First-principles data

Hf₆Sb₂W (space group P6̄2m, no. 189) by r2SCAN meta-GGA => electrons per atom (filled shells, Sb 5p) 3.6, band centre from the Fermi level (filled shells, Sb 5p) -3.92 eV
Cl₆CsGe₂Na (space group C2/c, no. 15) by r2SCAN+rVV10 => electrons per atom (filled shells, Cs 5p) 6.0, band centre from the valence band top (filled shells, Cs 5p) -6.93 eV, electrons per atom (filled shells, Ge 4s) 1.8, band centre from the valence band top (filled shells, Ge 4s) -5.40 eV, electrons per atom (filled shells, Ge 4p) 1.8, electrons per atom (filled shells, Cl 3p) 5.5
Mg₅Pt (space group Cmcm, no. 63) by r2SCAN meta-GGA => electrons per atom (filled shells, Pt 5d) 9.6, band centre from the Fermi level (filled shells, Pt 5d) -3.46 eV
Ga₂GeSe₄ (space group Cccm, no. 66) by r2SCAN meta-GGA => electrons per atom (filled shells, Ga 4s) 1.0, band centre from the valence band top (filled shells, Ga 4s) -6.74 eV, electrons per atom (filled shells, Ga 4p) 1.7, electrons per atom (filled shells, Ge 4s) 2.0, band centre from the valence band top (filled shells, Ge 4s) -6.94 eV, electrons per atom (filled shells, Ge 4p) 1.7